Computed values

With optB88-vdW, we obtain for rhombohedral perovskite lanthanum aluminate a calculated least direct gap of 4.06 eV. Experiment gives it a band gap of 5.6 eV (perovskite). Calculations on Li2SnSe3·7H2O (No. 2) with r2SCAN+rVV10 yield an electron effective mass of 0.60 m_e.